Ca₂Mg₃Ir in P6₃/mmc / r2SCAN / electrons per atom (filled shells, Ir 5d) 8.8 / band centre from the Fermi level (filled shells, Ir 5d) -1.86 eV
YAuSe₂ in Pmn2₁ / r²SCAN+rVV10 and r²SCAN / electron Frohlich coupling 1.13 / electron polaron binding 22 meV / electron polaron mass 0.50 m_e / hole Frohlich coupling 1.45 / hole polaron binding 28 meV / hole polaron mass 0.78 m_e
Ga2Al2B3P7 in R3m / r2SCAN / mean electron mass 0.42 m_e
Zr₆NbIr₅ in Cmmm / r2SCAN / states at Fermi level with spin-orbit coupling 0.55 per eV per atom / cohesive energy with spin-orbit coupling 6.76 eV/atom
Sc₃Pd₅In in P6₃/mcm / r2SCAN / states at the Fermi level 0.45 per eV per atom
CaCoAuSiGe in P-4m2, 4 + 4 superlattice / PBEsol / density 7.689 g/cm³ / mean distance to the nearest neighbour 2.570 Å / lattice constant a 4.086 Å / lattice constant c 20.53 Å / mean distance from Si to its 5 nearest neighbours 2.410 Å / mean distance from Ge to its 5 nearest neighbours 2.481 Å
Hf₂ZrRhAu₂Al₃ in Amm2 / r2SCAN / colour CIELAB (L*) 75 / colour CIELAB (a*) 5 / colour CIELAB (b*) -1 / colour CIELAB (C*) 5
amorphous zirconium lanthanum aluminum oxide (Zr₀.₃₇La₀.₃₄Al₀.₂₉O₁.₆₈₅) / r²SCAN+rVV10 (remark: a learned potential made the glass) / density 5.271 g/cm³ / Young's modulus 115.844 GPa / mean coordination of the cations 6.140 / mean bond length 2.216 Å / formation energy -3.598 eV/atom
AgInS₂ (AIS) in Pna2₁ / r2SCAN / electronic permittivity by r2SCAN 6.42
Li₂SnF₆ (lithium hexafluorostannate) in P-31m / AM05 / mean electronic relative permittivity 2.200 / long-wavelength refractive index (mean over directions) 1.483 / birefringence (extraordinary less ordinary index) 0.003
GaAl₂BN₄ in I-42m, -3% biaxial strain in the (001) plane, other dimensions held / r²SCANh / calculated band gap 4.5 eV
VAg in P4/nmm / HSE06 (remark: without LO-TO splitting) / top optical phonon 326 cm-1